When CoLi2GeO4 (space group Pc) is calculated with r2SCAN+U, the unit cell volume (16 atoms) is 173.9 Å³.
We ran PBEsol+D3(BJ) on AuKP2 (space group Cm) and found that its unit cell volume (Z = 2) is 192.7 Å³.
When NbO2 (space group C2/m) is calculated with PET-OMAD-S (machine-learned potential), the unit cell volume is 313.7 Å³ and the number of atoms in the cell is 24.
We ran r2SCAN+D3(BJ) on Se (space group P3221) and found that its unit cell volume is 256.4 Å³, its number of atoms in the cell is 9 and its volume per atom is 28.49 Å³.
We ran DFT (PBEsol) on hcp Hf and found that its unit cell volume is 43.21 Å³ and its number of atoms in the cell is 2.
When Mo4TaNi (space group Cmmm) is calculated with DFT (PBEsol), the unit cell volume (12 atoms) is 180.5 Å³.
We ran r2SCAN meta-GGA on TiMgBi2O6 (space group P1) and found that its unit cell volume (10 atoms) is 136.8 Å³.
When MgV3O6 (space group P1) is calculated with r2SCAN+U, the unit cell volume (Z = 1) is 100.0 Å³.
We ran r2SCAN+U on KLiTiF5 (space group P4/nmm) and found that its unit cell volume is 197.9 Å³ and its number of formula units Z is 2.
When face-centered cubic La is calculated with DFT (PBEsol), the unit cell volume (4 atoms) is 133.2 Å³.
When Sn2GaLu (space group P4/nmm) is calculated with HSE06 hybrid DFT, the unit cell volume (Z = 2) is 184.6 Å³.
We ran r2SCAN meta-GGA on PbPt2Y2 (space group P4/mbm) and found that its unit cell volume is 224.8 Å³ and its number of atoms in the cell is 10.
When NbMg2N3 (space group C2/c) is calculated with DFT (PBEsol), the unit cell volume (Z = 4) is 291.9 Å³ and the volume per atom is 12.16 Å³.
We ran HSE06 hybrid DFT on AgMgBa (space group P4/nmm) and found that its unit cell volume (Z = 2) is 197.3 Å³.
We ran r2SCAN meta-GGA on NpP (space group Fm-3m) and found that its unit cell volume is 191.0 Å³ and its number of formula units Z is 4.
When Mn2OCl4 (space group I41/amd) is calculated with r2SCAN+U, the unit cell volume is 607.6 Å³ and the number of formula units Z is 4.
We ran r2SCAN meta-GGA on Sc3NaS4 (space group P63/mmc) and found that its unit cell volume (Z = 2) is 303.0 Å³ and its volume per atom is 18.94 Å³.
When β-CuBr (space group P63mc) is calculated with GFN1-xTB (tight binding), the unit cell volume is 98.13 Å³, the number of atoms in the cell is 4 and the volume per atom is 24.53 Å³.
We ran DFT (PBE) on Rh7Lu4Ge6 (space group Im-3m) and found that its unit cell volume (34 atoms) is 576.0 Å³ and its volume per atom is 16.94 Å³.
When Pd3PtSe8 (space group C2/m) is calculated with r2SCAN+D3(BJ), the unit cell volume is 479.1 Å³ and the number of atoms in the cell is 24.
We ran optB88-vdW on ZnTi (space group P-6m2) and found that its unit cell volume (Z = 3) is 96.97 Å³.
When Ni4HCl (space group P2/m) is calculated with PET-OMat-S (machine-learned potential), the unit cell volume (Z = 1) is 72.67 Å³ and the volume per atom is 12.11 Å³.
When CuAl2-type NiTa2 is calculated with EAM (force field), the unit cell volume (Z = 4) is 185.2 Å³.
When Sc2O2Se (space group P-3m1) is calculated with DFT-LDA, the unit cell volume (5 atoms) is 67.87 Å³ and the volume per atom is 13.57 Å³.